Calculated properties

DFT (PBEsol) run on orthorhombic InKSe (#63) finished: volume of the unit cell (12 atoms) = 334.0 Å³
LAK run on cubic NiO (#225) finished: cell volume V = 75.36 Å³, number of atoms in the cell = 8
SCAN+rVV10 run on TiAs2O6Br2 (P-3) finished: unit-cell volume = 182.3 Å³, number of atoms in the cell = 11
DFT (PBE) run on cubic OsSn2 (#225) finished: volume of the conventional unit cell (Z = 4) = 265.6 Å³, volume per atom = 22.13 Å³